Simulation summary

We ran r2SCAN+rVV10 on CeP (#225) (remark: metallic, and in good metals electrons carry most of the heat) and found that its bulk over shear modulus is 1.24, its longitudinal sound speed is 4.95 km/s, its transverse sound speed is 3.09 km/s, its mean sound speed is 3.40 km/s, its Debye temperature is 343 K and its minimum lattice thermal conductivity is 0.71 W/(m K).
When Cs2In7Bi (P-4m2) is calculated with r2SCAN, the energy of formation is -0.25 eV/atom.
We ran r2SCAN on Cu$_5$F$_8$ (#12) (remark: has imaginary modes; may be too low, without LO-TO splitting) and found that its highest phonon frequency is 456 cm-1.
When cubic SnTe(100) deposited on cubic Ge(100) is calculated with r2SCAN+rVV10, the work of separation is 0.916 J/m², the shortest distance across is 2.67 Å and the interface dipole is -0.276 eV.